Within r2SCAN meta-GGA, cubic Zn₄Be₃Si₃O₁₂S [P4̄3n] (temp. 600 K) is found to have an ω at 50% κph accumulation of 58 cm-1 and an ω at 90% κph accumulation of 105 cm-1.